DFT results

With r²SCAN, we obtain for Co₆IrPd (P6̄m2, #187) a unit cell volume (8 atoms) of 94.48 Å³ and a volume per atom of 11.81 Å³.

Calculations on Mn₅SeTe₄ (I4̄m2, #119) with PBEsol (remark: not the ground state) yield a volume of the conventional unit cell of 578.5 Å³, a number of formula units Z of 2 and a volume per atom of 28.92 Å³.

Calculations on TiCu₅ (F4̄3m, #216) with PET-OMAD-S (machine-learned potential) yield a cell volume V of 295.5 Å³ and a number of formula units Z of 4.

Calculations on PbGeSeO6 (P312) with r²SCAN yield a volume of the unit cell (Z = 1) of 115.6 Å³.

With LDA, we obtain for GaN (gallium nitride) (P6₃/mmc, #194) a volume of the unit cell (4 atoms) of 59.97 Å³.

With B3LYP, we obtain for CaCd₁₁Zn₁₁BeO₂₄ (P1, #1) a cell volume of 678.2 Å³ and a number of formula units Z of 1.

With SevenNet-l3i5 (machine-learned potential), we obtain for Cu₂ZnAlGa (Fmm2, #42) a cell volume of 1193 Å³ and a number of atoms in the cell of 80.

With LDA, we obtain for Pd₅AgS (P4/mmm, #123) a unit cell volume (7 atoms) of 102.7 Å³ and a volume per atom of 14.67 Å³.

With HSE12s, we obtain for BaZnCdGa₂ (Imm2, #44) a cell volume V of 242.2 Å³, a number of formula units Z of 2 and a volume per atom of 24.22 Å³.

Calculations on Nb₆AlSiC₄ (P6̄m2, #187) with WC yield a volume of the conventional unit cell (Z = 1) of 157.1 Å³.

Calculations on chalcopyrite silver indium sulfide (I4̄2d, #122) with r²SCAN yield a unit-cell volume (16 atoms) of 393.4 Å³.

With vdW-DF, we obtain for MoCrSi₂ (P2₁, #4) a unit cell volume (8 atoms) of 111.4 Å³.